Task: estimate the r²SCAN+rVV10 result for SnAgSe (space group P2_1/c, monoclinic).
Answer: energy above the convex hull 112 meV atom⁻¹, cohesive energy of the solid 3.32 eV atom⁻¹, D(E_F) 0.16 per eV per atom, unenhanced Sommerfeld coefficient γ 1.14 mJ/(mol K²), density 6.87 g/cm3 and formation energy per atom including spin-orbit coupling -0.202 eV atom⁻¹

Q: What does r2SCAN meta-GGA give for Al2Au2Ce (space group P4/nmm, tetragonal)?
A: The energy above the convex hull is 0.0 meV atom⁻¹, the cohesive energy of the solid is 4.39 eV atom⁻¹, the D(E_F) is 0.55 per eV per atom, the unenhanced Sommerfeld coefficient γ is 6.45 mJ/(mol K²), the density is 9.57 g/cm3 and the formation energy per atom including spin-orbit coupling is -0.822 eV atom⁻¹.

Q: What does r2SCAN meta-GGA give for Sc3P2Se (space group I4/mmm, tetragonal)?
A: The energy above the convex hull is 36 meV atom⁻¹, the cohesive energy of the solid is 5.35 eV atom⁻¹, the D(E_F) is 0.27 per eV per atom, the unenhanced Sommerfeld coefficient γ is 3.84 mJ/(mol K²) and the density is 3.96 g/cm3.

Q: What does r²SCAN+U+rVV10 give for Rb2NaCu2Br6 (space group C2/m)?
A: The energy above the convex hull is 58 meV atom⁻¹, the D(E_F) is 0.27 per eV per atom, the unenhanced Sommerfeld coefficient γ is 6.9 mJ/(mol K²) and the density is 3.86 g/cm3.

Q: What does r2SCAN meta-GGA give for GaZn2AuCa (space group Imm2, orthorhombic)?
A: The energy above the convex hull is 49 meV atom⁻¹, the cohesive energy of the solid is 2.71 eV atom⁻¹, the D(E_F) is 0.43 per eV per atom, the unenhanced Sommerfeld coefficient γ is 5.10 mJ/(mol K²), the density is 7.49 g/cm3 and the formation energy per atom including spin-orbit coupling is -0.464 eV atom⁻¹.

Q: What does PBEsol+DMFT give for the (100) surface of ZrPd3 (space group I4/mmm) (7.9 Å film)?
A: The electronic specific heat coefficient C_el/T is 2.884 mJ/(mol K²).

Q: What does PBEsol+DMFT give for V3S2Se4 (space group P3m1)?
A: The electronic specific heat coefficient C_el/T is 42.552 mJ/(mol K²).

Q: What does r²SCAN+rVV10 give for IrFrCl6 (space group R-3m, rhombohedral)?
A: The energy above the convex hull is 33 meV atom⁻¹, the D(E_F) is 0.53 per eV per atom, the unenhanced Sommerfeld coefficient γ is 10.08 mJ/(mol K²), the density is 4.46 g/cm3 and the formation energy per atom including spin-orbit coupling is -1.075 eV atom⁻¹.

Task: estimate the r2SCAN meta-GGA result for ScPtCuAu (space group I-4m2).
Answer: energy above the convex hull 87 meV atom⁻¹, cohesive energy of the solid 4.97 eV atom⁻¹, D(E_F) 0.36 per eV per atom, unenhanced Sommerfeld coefficient γ 3.36 mJ/(mol K²), density 13.18 g/cm3 and formation energy per atom including spin-orbit coupling -0.719 eV atom⁻¹

Q: What does r2SCAN meta-GGA give for Zr6AlC4 (space group Cmcm)?
A: The energy above the convex hull is 25 meV atom⁻¹, the cohesive energy of the solid is 7.06 eV atom⁻¹, the D(E_F) is 0.39 per eV per atom, the unenhanced Sommerfeld coefficient γ is 10.1 mJ/(mol K²) and the density is 6.10 g/cm3.

Task: estimate the PBEsol+DMFT result for SiCoGe (space group Pnma, orthorhombic) (-2% uniaxial strain along [010]).
Answer: electronic specific heat coefficient C_el/T 4.569 mJ/(mol K²)

Task: estimate the r2SCAN meta-GGA result for CaO2 (calcium peroxide) (space group Pna2_1, orthorhombic).
Answer: heat capacity C_v at 50 K 5.4 J/(mol K), heat capacity C_v at 100 K 24.6 J/(mol K), heat capacity C_v at 200 K 49.5 J/(mol K), heat capacity C_v at 298 K 59.7 J/(mol K), heat capacity C_v at 600 K 69.9 J/(mol K) and heat capacity C_v at 1000 K 72.9 J/(mol K)

Task: estimate the r²SCAN+rVV10 result for BiNiBa2N (space group P4/mmm, tetragonal).
Answer: energy above the convex hull 94 meV atom⁻¹, cohesive energy of the solid 4.08 eV atom⁻¹, D(E_F) 0.33 per eV per atom, unenhanced Sommerfeld coefficient γ 3.85 mJ/(mol K²), density 7.05 g/cm3 and formation energy per atom including spin-orbit coupling -0.740 eV atom⁻¹

Task: estimate the r2SCAN meta-GGA result for Hf2NbZn2 (space group C2/m).
Answer: energy above the convex hull 103 meV atom⁻¹, cohesive energy of the solid 4.51 eV atom⁻¹, D(E_F) 0.68 per eV per atom, unenhanced Sommerfeld coefficient γ 8.05 mJ/(mol K²), density 10.72 g/cm3 and formation energy per atom including spin-orbit coupling -0.094 eV atom⁻¹

Task: estimate the r2SCAN meta-GGA result for Ta5Nb4Al (space group C2/m).
Answer: energy above the convex hull 56 meV atom⁻¹, cohesive energy of the solid 6.97 eV atom⁻¹, D(E_F) 0.97 per eV per atom, unenhanced Sommerfeld coefficient γ 22.8 mJ/(mol K²), density 12.18 g/cm3 and formation energy per atom including spin-orbit coupling -0.060 eV atom⁻¹

Q: What does PBEsol+DMFT give for chi-Co3W?
A: The electronic specific heat coefficient C_el/T is 18.080 mJ/(mol K²).

Task: estimate the r2SCAN meta-GGA result for Cu2Si (space group Immm, orthorhombic).
Answer: lowest zone-center optical phonon frequency (negative if imaginary) 140.3 cm-1, coefficient of linear expansion at 300 K averaged over the three principal axes 19.54 ppm/K, Grüneisen coefficient at a temperature of 300 K 2.625, C_p at 300 K 73.50 J/(mol K) and S(298.15 K) 94.23 J/(mol K)

Q: What does r²SCAN+rVV10 give for BiLa3N (space group P6_3/mmc, hexagonal)?
A: The energy above the convex hull is 19 meV atom⁻¹, the cohesive energy of the solid is 5.20 eV atom⁻¹, the D(E_F) is 0.64 per eV per atom, the unenhanced Sommerfeld coefficient γ is 7.60 mJ/(mol K²), the density is 8.02 g/cm3 and the formation energy per atom including spin-orbit coupling is -1.182 eV atom⁻¹.

Task: estimate the r2SCAN meta-GGA result for AlRh4Hf3 (space group P4/mmm, tetragonal).
Answer: energy above the convex hull 72 meV atom⁻¹, cohesive energy of the solid 6.50 eV atom⁻¹, D(E_F) 0.59 per eV per atom, unenhanced Sommerfeld coefficient γ 11.12 mJ/(mol K²), density 12.36 g/cm3 and formation energy per atom including spin-orbit coupling -0.954 eV atom⁻¹

Q: What does r2SCAN meta-GGA give for Pt4TaCa2Ge3 (space group P-4m2, tetragonal)?
A: The energy above the convex hull is 67 meV atom⁻¹, the cohesive energy of the solid is 5.45 eV atom⁻¹, the D(E_F) is 0.64 per eV per atom, the unenhanced Sommerfeld coefficient γ is 15.0 mJ/(mol K²), the density is 11.1 g/cm3 and the formation energy per atom including spin-orbit coupling is -0.786 eV atom⁻¹.

Task: estimate the r2SCAN meta-GGA result for Zn11CuNb (space group C2/m, monoclinic).
Answer: energy above the convex hull 36 meV atom⁻¹, cohesive energy of the solid 2.10 eV atom⁻¹, D(E_F) 0.24 per eV per atom, unenhanced Sommerfeld coefficient γ 7.3 mJ/(mol K²) and density 7.99 g/cm3

Q: What does PBEsol+DMFT give for AlB2-type molybdenum diboride (MoB2) (-3% biaxial strain in the (11-20) plane)?
A: The electronic specific heat coefficient C_el/T is 3.639 mJ/(mol K²).
Experiment gives unstrained MoB2 (phase not stated) a Sommerfeld coefficient of 3.39 mJ/(mol K²).

Task: estimate the PBEsol+DMFT result for WRh4 (space group I4/m).
Answer: electronic specific heat coefficient C_el/T 16.830 mJ/(mol K²)

Q: What does r²SCAN+U give for CuNiFeF6 (space group P42nm)?
A: The phonon entropy at 50 K is 13.5 J/(mol K), the phonon entropy at 100 K is 54.9 J/(mol K), the phonon entropy at 200 K is 145.8 J/(mol K), the phonon entropy at 298 K is 217.8 J/(mol K), the phonon entropy at 600 K is 362.7 J/(mol K) and the phonon entropy at 1000 K is 474.3 J/(mol K).

Q: What does r2SCAN meta-GGA give for TiNiSi-type LaPtSn (space group Pnma)?
A: The phonon entropy at 50 K is 24.6 J/(mol K), the phonon entropy at 100 K is 61.2 J/(mol K), the phonon entropy at 200 K is 108.0 J/(mol K), the phonon entropy at 298 K is 136.8 J/(mol K), the phonon entropy at 600 K is 188.4 J/(mol K) and the phonon entropy at 1000 K is 226.5 J/(mol K).

Q: What does r2SCAN meta-GGA give for In2Pt5Rh (space group Pbam, orthorhombic)?
A: The energy above the convex hull is 16 meV atom⁻¹, the cohesive energy of the solid is 5.22 eV atom⁻¹, the D(E_F) is 0.83 per eV per atom, the unenhanced Sommerfeld coefficient γ is 15.68 mJ/(mol K²), the density is 16.97 g/cm3 and the formation energy per atom including spin-orbit coupling is -0.365 eV atom⁻¹.

Task: estimate the r²SCAN+DMFT at 600 K with a fixed double counting result for TaFeB (space group P-62m) (double counting: fixed, bands: r2scan, kelvin: 600).
Answer: magnetic-ion contribution to the states at the poorer edge of the DMFT gap (0 if there is no gap or a wide band sets it) 0.00 % and electronic heat capacity coefficient by DMFT 5.7 mJ/(mol K²)

Task: estimate the r2SCAN meta-GGA result for Ir5CoSc6 (space group Cmmm, orthorhombic).
Answer: energy above the convex hull 0.0 meV atom⁻¹, cohesive energy of the solid 6.38 eV atom⁻¹, D(E_F) 0.19 per eV per atom, unenhanced Sommerfeld coefficient γ 5.5 mJ/(mol K²), density 10.86 g/cm3 and formation energy per atom including spin-orbit coupling -0.990 eV atom⁻¹

Q: What does r2SCAN meta-GGA give for FeMnCr6 (space group P4/mmm, tetragonal)?
A: The energy above the convex hull is 124 meV atom⁻¹, the cohesive energy of the solid is 3.48 eV atom⁻¹, the D(E_F) is 0.36 per eV per atom, the unenhanced Sommerfeld coefficient γ is 6.80 mJ/(mol K²) and the density is 6.86 g/cm3.

Task: estimate the r2SCAN meta-GGA result for Pd6ZrMg (space group P4/mmm, tetragonal).
Answer: energy above the convex hull 0.0 meV atom⁻¹, cohesive energy of the solid 4.68 eV atom⁻¹, D(E_F) 0.65 per eV per atom, unenhanced Sommerfeld coefficient γ 12.16 mJ/(mol K²) and density 10.02 g/cm3

Q: What does r2SCAN meta-GGA give for SnGa3Co4 (space group R-3m, rhombohedral)?
A: The energy above the convex hull is 96 meV atom⁻¹, the cohesive energy of the solid is 3.88 eV atom⁻¹, the D(E_F) is 0.28 per eV per atom, the unenhanced Sommerfeld coefficient γ is 5.28 mJ/(mol K²), the density is 9.29 g/cm3 and the formation energy per atom including spin-orbit coupling is -0.046 eV atom⁻¹.

Q: What does r²SCAN+U give for Nb4MnO12 (space group P1, triclinic)?
A: The phonon entropy at 50 K is 17 J/(mol K), the phonon entropy at 100 K is 68 J/(mol K), the phonon entropy at 200 K is 192 J/(mol K), the phonon entropy at 298 K is 304 J/(mol K), the phonon entropy at 600 K is 552 J/(mol K) and the phonon entropy at 1000 K is 756 J/(mol K).